{"formula": "InGaP₂(100) [P4̄m2] [zincblende (110)] on LaCuO₂(011̄2) [R3̄m], coincidence cell 2", "xc": "r2SCAN+rVV10 with HSE06 band edges", "valence offset (film less substrate) [eV]": 0.920, "conduction offset (film less substrate) [eV]": -1.12}
{"formula": "Ta2NbMo", "sg": "P4/mmm", "xc": "r2SCAN", "elastic constant (C11) [GPa]": 307, "elastic constant (C12) [GPa]": 168, "elastic constant (C13) [GPa]": 159, "elastic constant (C33) [GPa]": 291, "elastic constant (C44) [GPa]": 37.3, "elastic constant (C66) [GPa]": 30.6}
{"formula": "SrIn3Al", "sg": "I4mm", "xc": "r2SCAN", "absorption of a small sphere in water (400 to 700 nm) [μm²/μm³]": 9.5, "absorption of a small sphere in water (700 to 1350 nm) [μm²/μm³]": 4.6}
{"formula": "GaMoO3", "sg": "R-3", "xc": "HSE06", "net magnetic moment [μB/atom]": 0.0}
{"formula": "tetragonal InVCl₂F", "sg": "P4/mmm", "xc": "r2SCAN + SOC", "orbital moments (spins along c, V) [μB]": -0.027, "orbital moments (spins along a, V) [μB]": -0.028}
{"formula": "rhombohedral NaIn₄I₅", "sg": "R3̄m", "case": "+3.6% biaxial strain in the (0001) plane, other dimensions held", "xc": "PBE0", "calculated band gap [eV]": 2.9}
{"formula": "monoclinic C₁₇H₁₄FNO₃", "sg": "P2₁", "xc": "r2SCAN+rVV10", "electron mass (at 5° from a) [m_e]": 15, "electron mass (along b) [m_e]": 46}
{"formula": "BaNi2P3", "sg": "Cmcm", "xc": "r2SCAN", "plasma frequency [eV]": 3.27, "rms Fermi velocity [×10⁵ m/s]": 5.18, "resistivity times mean free path [×10⁻¹⁶ Ω m²]": 25.6, "lowest plasma frequency [eV]": 1.54, "highest plasma frequency [eV]": 4.15, "resistivity times mean free path along best axis [×10⁻¹⁶ Ω m²]": 16.9}
{"formula": "orthorhombic LaCu₂BiO₂Se₂", "sg": "Cmm2", "xc": "PBEsol+D3(BJ)", "median energy of the optical transitions [eV]": 3.909}
{"formula": "WMnPd14", "sg": "P4/mmm", "xc": "r2SCAN", "mean Bader basin volume (W) [Å³]": 13.6, "mean Bader basin volume (Mn) [Å³]": 10.5, "mean Bader basin volume (Pd) [Å³]": 15.3}
{"formula": "columbite TiO₂", "xc": "r2SCAN", "remark": "without LO-TO splitting", "highest zone-center phonon frequency [cm-1]": 822, "expt.": "TiO2 (rutile, P42/mnm): highest zone-centre phonon = 826 cm⁻¹ (Raman-active B2g mode)"}
{"formula": "monoclinic Hf₈FeCo₂", "sg": "C2/m", "xc": "r2SCAN", "net magnetic moment [μB/atom]": 0.0}
{"formula": "Mg5PdIn", "sg": "P4/mmm", "xc": "PET-OMat-S (machine-learned potential)", "lowest optical phonon at the zone centre (negative if imaginary) [cm⁻¹]": 87.98}
{"formula": "LaZrIr", "sg": "P4/nmm", "xc": "r2SCAN", "electrons per atom (filled shells, La 5d)": 2.3, "band centre from the Fermi level (filled shells, La 5d) [eV]": -1.74, "electrons per atom (filled shells, La 4f)": 0.2, "band centre from the Fermi level (filled shells, La 4f) [eV]": -1.91, "electrons per atom (filled shells, Zr 4d)": 3.0, "band centre from the Fermi level (filled shells, Zr 4d) [eV]": -2.36}
{"formula": "Rb3Pa2S5Cl2", "sg": "I4/mmm", "xc": "r2SCAN+rVV10", "states at the Fermi level [per eV per atom]": 0.93}
{"formula": "monoclinic Ca₂Ge₃O₈", "sg": "C2/m", "case": "calcium-on-germanium antisite defect (Ca_{Ge}), site 4h at 0 0.26 0.5, in the growth that favours it most", "xc": "r2SCAN with HSE06 band edges", "remark": "further charges may be stable", "formation energy with Fermi level at valence band top (charge -1) [eV]": 5.93, "formation energy with Fermi level at valence band top (charge -2) [eV]": 7.93}
{"formula": "rhombohedral MnSc₂SnO₆", "sg": "R3", "xc": "r2SCAN+U", "elastic constant (C15) [GPa]": 1.1}
{"formula": "monoclinic Sr₄Te₃S", "sg": "P2/c", "xc": "HSE06", "electronic permittivity": 5.06, "refractive index": 2.25, "birefringence": 0.003, "reflectance below the gap": 0.148, "electronic polarisability [Å³ per formula unit]": 37.9}
{"formula": "O1-NiO₂", "case": "germanium-for-oxygen substitution (Ge_{O}), 1 in 18", "xc": "r2SCAN+D3(BJ)", "calculated widest gap near the Fermi level [eV]": 0.445, "calculated gap between filled and empty levels [eV]": 0.445}
{"formula": "rhombohedral K₄NdDy₃Te₈", "sg": "R3̄m", "xc": "r2SCAN+rVV10", "nearest neighbours (Dy–Te) [Å]": 3.09, "nearest neighbours (Nd–Te) [Å]": 3.16, "nearest neighbours (K–Te) [Å]": 3.44}
{"formula": "orthorhombic La₅Cu₆", "sg": "Cmmm", "xc": "r2SCAN, for its lowest face", "surface energy [J/m²]": 0.64, "work function [eV]": 2.69}
{"formula": "YAg3S3", "sg": "R-3", "xc": "r2SCAN + SOC", "undoped Seebeck coefficient with scattering by density of states (900 K) [μV/K]": -851}
{"formula": "hexagonal UHCl₂", "sg": "P6₃/mmc", "xc": "r2SCAN+rVV10", "calculated layer band gap [eV]": 1.34, "calculated layer least direct gap [eV]": 1.34}
{"formula": "monoclinic C₁₂H₁₀MgO₅S", "sg": "C2/c", "xc": "r2SCAN+rVV10", "hole mass (at 8° from the normal to the bc plane) [m_e]": 1.5, "hole mass (along b) [m_e]": 5.8, "hole mass (at 8° from c) [m_e]": 25}
{"formula": "La2SiO5", "sg": "C2/c", "case": "(20-1) surface, ending in half a plane of O over O", "xc": "r2SCAN", "surface energy [J/m2]": 0.8}
{"formula": "ErAs on GaN(0001)", "xc": "r2SCAN", "interface energy [J/m²]": 1.55}
{"formula": "tetragonal SrPdIn₂Ge", "sg": "I4mm", "xc": "r2SCAN", "states at the Fermi level per eV per atom of its element (Sr 4d)": 0.27, "states at the Fermi level per eV per atom of its element (Pd 4d)": 0.20, "states at the Fermi level per eV per atom of its element (In 5s)": 0.095, "states at the Fermi level per eV per atom of its element (In 5p)": 0.25, "states at the Fermi level per eV per atom of its element (Ge 4s)": 0.017, "states at the Fermi level per eV per atom of its element (Ge 4p)": 0.42}
{"formula": "La6SnTe7", "sg": "R3", "xc": "r2SCAN+rVV10", "bulk modulus [GPa]": 55}
{"formula": "rutile SnO₂", "sg": "P4₂/mnm", "xc": "PBEsol", "lowest optical phonon at the zone centre (negative if imaginary) [cm⁻¹]": 102.8}
{"formula": "rhombohedral Y₃HfFe₈", "sg": "R3m", "xc": "r2SCAN", "field gradient Vzz (Hf) [×10²¹ V/m²]": -1.30, "field gradient's asymmetry (Hf)": 0.00, "quadrupole coupling size (Hf) [MHz]": 106, "highest NQR line (Hf) [MHz]": 22.8}
{"formula": "orthorhombic ordered Cs₀.₅Rb₁.₅IrSb₂", "sg": "Amm2", "xc": "PBEsol", "formation energy [eV/atom]": -0.2}
{"formula": "monoclinic NaScAt₄", "sg": "P2/m", "xc": "r2SCAN+rVV10", "field gradient Vzz (Na) [×10²¹ V/m²]": -0.23, "field gradient's asymmetry (Na)": 0.75, "quadrupole coupling size (Na) [MHz]": 0.572, "highest NQR line (Na) [MHz]": 0.311, "field gradient Vzz (Sc) [×10²¹ V/m²]": -2.02, "field gradient's asymmetry (Sc)": 0.05}